Calculated properties

| Compound | Symmetry | System | Theory | E − E_ref (PBEsol, ref: lower-energy structure in the trial report) [meV atom⁻¹] |
|---|---|---|---|---|
| AlF3 | Cmmm, no. 65 | compare: structure | PBEsol against the same structure | 34 |